* ordered Ca3BiAs0.5P0.5 [P2_1/c, #14], O replacing P (O_P): r2SCAN+rVV10 with HSE06 band edges donor level (+/0) above E_v 1.36 eV, donor level (+/0) below E_c 0.01 eV
* BaHfN2(001) (P4/nmm)/GaP(110) (F-43m) interface: r2SCAN+rVV10 work of interfacial separation 0.43 J m⁻², minimum atom–atom distance between film and substrate 3.26 Å, potential step due to the interface dipole -1.91 eV